First-principles data

monoclinic AsBi2Ca6P in P2_1/c, antisite Bi on the P sublattice, under the most favorable growth conditions for the defect by r²SCAN+rVV10 with HSE06 band edges → ΔH_f (E_F = E_VBM + E_g/2) 0.91 eV
orthorhombic N2SiZn, P at the Si position, under the most favorable growth conditions for the defect by r²SCAN with HSE06 band edges → ΔH_f (E_F = E_VBM + E_g/2) 0.26 eV
monoclinic strontium aluminum niobium oxide Sr4AlNbO8 in P2_1/c, Al monovacancy, under the most favorable growth conditions for the defect by r²SCAN with HSE06 band edges (remark: further charges may be stable) → ΔH_f (E_F = E_VBM + E_g/2) 1.98 eV
RuAl2 in Fddd, Ga on Al's site, in the growth that favours it most by r²SCAN with HSE06 band edges → ΔH_f (E_F = E_VBM + E_g/2) -0.02 eV
beta-GeS2, H in an interstitial position, under the most favorable growth conditions for the defect by r²SCAN+rVV10 with HSE06 band edges → ΔH_f (E_F = E_VBM + E_g/2) 1.35 eV
ferroelectric orthorhombic O2Zr, Ag at the Zr position, under the most favorable growth conditions for the defect by r²SCAN with HSE06 band edges → ΔH_f (E_F = E_VBM + E_g/2) 1.74 eV
triclinic Ag10S11Si3 in P-1, F at the S position, Wyckoff 2i, x = 0.28, y = 0.16, z = 0.61, growth conditions giving the defect its lowest formation energy by r²SCAN with HSE06 band edges → ΔH_f (E_F = E_VBM + E_g/2) 1.02 eV
monoclinic BSe3Tl3 in P2_1/m, N at the Se position, 4f site at (0.25, 0.58, 0.17), at the chemical potential limit giving the lowest defect formation energy by r²SCAN+rVV10 with HSE06 band edges → ΔH_f (E_F = E_VBM + E_g/2) 3.71 eV
monoclinic FOY in P2_1/c, Mg at the Y position, under the most favorable growth conditions for the defect by r²SCAN with HSE06 band edges → ΔH_f (E_F = E_VBM + E_g/2) 0.49 eV
SrLaMgTaO6 in Pc, Zr on La's site, in the growth that favours it most by r²SCAN with HSE06 band edges → ΔH_f (E_F = E_VBM + E_g/2) 0.42 eV
rhombohedral BCoO3 in R-3c, H in an interstitial position, chemical potentials set by the host's decomposition products by r²SCAN with HSE06 band edges → ΔH_f (E_F = E_VBM + E_g/2) 1.47 eV
inverse spinel Zn2SnO4 in Imma, interstitial H, in the growth that favours it most by r²SCAN with HSE06 band edges → ΔH_f (E_F = E_VBM + E_g/2) 0.03 eV
marcasite-type RuSb2 in Pnnm, Ru monovacancy, under the most favorable growth conditions for the defect by r²SCAN with HSE06 band edges (remark: further charges may be stable) → ΔH_f (E_F = E_VBM + E_g/2) 1.51 eV
tetragonal magnesium mercury zinc sulfide Mg2HgZnS4 in I-42m, antisite Zn on the Hg sublattice, under the most favorable growth conditions for the defect by r²SCAN with HSE06 band edges → ΔH_f (E_F = E_VBM + E_g/2) 0.09 eV
monoclinic S2TeZn3 in Cc, Li at the Zn position, 4a site, fractional coordinates 0.04, 0.24, 0.5, growth limit where the defect forms most readily by r²SCAN with HSE06 band edges (remark: further charges may be stable) → ΔH_f (E_F = E_VBM + E_g/2) -0.10 eV
monoclinic ClInS4Sb2 in C2/m, F at the S position, Wyckoff 4i, x = 0.29, y = 0, z = 0.65, growth conditions giving the defect its lowest formation energy by r²SCAN+rVV10 with HSE06 band edges → ΔH_f (E_F = E_VBM + E_g/2) 0.15 eV